1. Ge2Si (I-4m2): HSE06 unit cell volume 262.6 Å³, number of formula units Z 4
2. YAl₃N₄ (R3̄m): MACE-MPA-0 (machine-learned potential) unit cell volume (hexagonal axes) 477.7 Å³, number of formula units Z 6